Simulation summary

r2SCAN+rVV10 predicts that Mn2SnSe4 (Pnma) has a vibrational entropy (50 K) of 39.9 J/(mol K), a vibrational entropy (100 K) of 109.2 J/(mol K), a vibrational entropy (200 K) of 210.0 J/(mol K), a vibrational entropy (298 K) of 275.1 J/(mol K), a vibrational entropy (600 K) of 394.8 J/(mol K) and a vibrational entropy (1000 K) of 483.0 J/(mol K). DFT-r2SCAN predicts that ZnLi2GeSe4 (Pc) has a vibrational entropy (50 K) of 36.8 J/(mol K), a vibrational entropy (100 K) of 96.0 J/(mol K), a vibrational entropy (200 K) of 194.4 J/(mol K), a vibrational entropy (298 K) of 264.0 J/(mol K), a vibrational entropy (600 K) of 396.8 J/(mol K) and a vibrational entropy (1000 K) of 497.6 J/(mol K). r2SCAN+rVV10 predicts that AgAl5Te8 (P-42m) has a vibrational entropy (50 K) of 98 J/(mol K), a vibrational entropy (100 K) of 224 J/(mol K), a vibrational entropy (200 K) of 410 J/(mol K), a vibrational entropy (298 K) of 536 J/(mol K), a vibrational entropy (600 K) of 771 J/(mol K) and a vibrational entropy (1000 K) of 948 J/(mol K). r2SCAN+rVV10 gives C8H10CoN4O6S2 (P-1) a vibrational entropy (50 K) of 31 J/(mol K), a vibrational entropy (100 K) of 99 J/(mol K), a vibrational entropy (200 K) of 236 J/(mol K), a vibrational entropy (298 K) of 353 J/(mol K), a vibrational entropy (600 K) of 654 J/(mol K) and a vibrational entropy (1000 K) of 949 J/(mol K). DFT-r2SCAN predicts that Cu2F5 (C2/c) has a vibrational entropy (50 K) of 8.4 J/(mol K), a vibrational entropy (100 K) of 37.1 J/(mol K), a vibrational entropy (200 K) of 103.6 J/(mol K), a vibrational entropy (298 K) of 157.5 J/(mol K), a vibrational entropy (600 K) of 268.8 J/(mol K) and a vibrational entropy (1000 K) of 355.6 J/(mol K). r2SCAN+rVV10 gives ScNaCs2P2 (Ibam) a vibrational entropy (50 K) of 40.8 J/(mol K), a vibrational entropy (100 K) of 96.6 J/(mol K), a vibrational entropy (200 K) of 178.2 J/(mol K), a vibrational entropy (298 K) of 232.8 J/(mol K), a vibrational entropy (600 K) of 334.2 J/(mol K) and a vibrational entropy (1000 K) of 409.8 J/(mol K). r2SCAN+rVV10 gives Ti3Pb2O8 (C2/m) a vibrational entropy (50 K) of 34 J/(mol K), a vibrational entropy (100 K) of 90 J/(mol K), a vibrational entropy (200 K) of 199 J/(mol K), a vibrational entropy (298 K) of 291 J/(mol K), a vibrational entropy (600 K) of 489 J/(mol K) and a vibrational entropy (1000 K) of 647 J/(mol K). DFT-r2SCAN gives Cr4GaAgS8 (F-43m) a vibrational entropy (50 K) of 24 J/(mol K), a vibrational entropy (100 K) of 91 J/(mol K), a vibrational entropy (200 K) of 238 J/(mol K), a vibrational entropy (298 K) of 353 J/(mol K), a vibrational entropy (600 K) of 581 J/(mol K) and a vibrational entropy (1000 K) of 756 J/(mol K).